Simulation summary

According to PET-OMat-S (machine-learned potential), orthorhombic Ga₄Sb₄P₅As₃ (Pmm2) has a conventional cell volume of 368.4 Å³, a number of atoms in the cell of 16 and a volume per atom of 23.03 Å³.

At the r²SCAN+U level, triclinic TaTi₂Cu₄LaO₁₂ (P-1) shows a cell volume V (Z = 1) of 213.4 Å³.

According to r²SCAN+rVV10, Tl3Cu2O4Br (P4/mmm) has a cell volume (10 atoms) of 164.9 Å³ and a volume per atom of 16.49 Å³.

At the DFT-r2SCAN level, cubic Laves phase Co₂Nb shows a unit cell volume of 311.3 Å³ and a number of formula units Z of 8.

At the MACE-MPA-0+D3(BJ) (machine-learned potential) level, GaInN2 (P-3m1) shows a unit-cell volume of 105.6 Å³ and a number of formula units Z of 2.

According to DFT-r2SCAN, tetragonal MoZr₄N₄ (I4/m) has a unit cell volume (Z = 2) of 229.5 Å³.

At the PET-OMAD-S (machine-learned potential) level, monoclinic Hg₂Mg₂Te₃Se (Pm) shows a unit cell volume of 256.8 Å³ and a number of atoms in the cell of 8.

According to MACE-MPA-0+D3(BJ) (machine-learned potential), rhombohedral AlBiO₃ (R3m) has a conventional cell volume (hexagonal axes) of 170.7 Å³ and a number of formula units Z of 3.

According to DFT-r2SCAN, tetragonal PtRh₃ (I4/mmm) has a unit cell volume (8 atoms) of 112.8 Å³ and a volume per atom of 14.10 Å³.

According to rSCAN, hexagonal Ti₂SbP (P6₃/mmc) has a volume of the conventional unit cell of 143.6 Å³, a number of formula units Z of 2 and a volume per atom of 17.95 Å³.

According to DFT-PBEsol, Al23O7 (P3m1) has a unit cell volume of 402.3 Å³ and a number of formula units Z of 1.

According to DFT-r2SCAN, monoclinic NiCu₃O₆ (P2/m) has a volume of the conventional unit cell (10 atoms) of 94.30 Å³.